Simulation summary

r²SCAN+rVV10 predicts that R-3m BaTiF6(11-20) on Ibam Ba2ZnAs2(010) has a work of separation W_sep of 0.444 J m-2, a shortest nearest-neighbour distance across the interface of 2.69 angstrom and an interface dipole potential step ΔV of 1.71 eV.
r²SCAN gives crystalline Ir on amorphous HfO2 with 2 O/nm² between them (remark: a learned potential made the glass) a vacuum work function of the electrode cleaved from the insulator of 6.121 eV and a work of separation W_sep without relaxation of 1.984 J m-2.
r²SCAN gives monoclinic SnPd3Mn (space group C2/c) a N(EF) with SOC of 0.35 per eV per atom.
PET-OMat-S (machine-learned potential) gives NaLi2AgSr2S4 (space group Cm) a S-wave velocity of the polycrystalline material of 2.625 km s⁻¹ and a Debye temperature derived from elastic moduli of 308.6 K.
r²SCAN with spin–orbit coupling predicts that Li3AgH4 (space group Pmn21) has a spin-orbit-induced spin splitting in the valence band of 8 meV, an α (VB spin splitting) of 0.10 eV Å and an energy separation of the spin-split conduction bands of 5 meV.
r²SCAN with HSE06 band edges predicts that antisite Ge on the Si sublattice in monoclinic Ge2SiO6 (space group C2/c) (growth conditions most conducive to defect formation) has a defect formation energy at the valence band maximum (q = 0) of 0.26 eV.
r²SCAN predicts that rhombohedral BiCm3Sn4O14 (space group R-3m) has a Cm spin moment magnitude (with SOC) of 6.17 Bohr magnetons and a total spin mag. moment incl. SO coupling of 6.83 μB per formula unit.
r²SCAN gives tetragonal Ca5SrBa4 (space group P4/mmm) an EFG asymmetry parameter η at the Sr site of 0.00.
HSE06 with spin–orbit coupling gives mobile holes (h⁺) in orthorhombic Sr2BN2Cl (space group Pnma) a thermopower S with 1e+18 carriers/cm³ at 600 K of 757 uV/K, a thermopower S with 1e+19 carriers/cm³ at 600 K of 559 uV/K, a thermopower S with 1e+20 carriers/cm³ at 600 K of 361 uV/K and a thermopower S with 1e+21 carriers/cm³ at 600 K of 166 uV/K.
r²SCAN predicts that La2MgGa4Al3 (space group P-4m2) has a plasma energy ħω_p of 3.89 eV, an RMS Fermi velocity of 5.81 ×10⁵ m/s, a bulk resistivity × electron mean free path of 21.7 ×10⁻¹⁶ Ω m², a lowest plasma frequency ωp of 3.11 eV, a largest principal value of ωp of 4.23 eV and a ρ × λ (best axis) of 19.6 ×10⁻¹⁶ Ω m².
r²SCAN+U+rVV10 predicts that a (01-2) slab of triclinic Mo2O5F2 (space group P1) (remark: may be polar) has a γ_surf of 0.36 J m-2.
SevenNet-0 (machine-learned potential) predicts that rhombohedral Be6CdS7 (space group R3m) has an E_form of -0.95 eV atom⁻¹.